Calculated properties

ordered Sn<sub>0.25</sub>Si<sub>0.75</sub>O<sub>2</sub> (space group C2); PBEsol; unit cell volume 375.2 Å³; number of atoms in the cell 24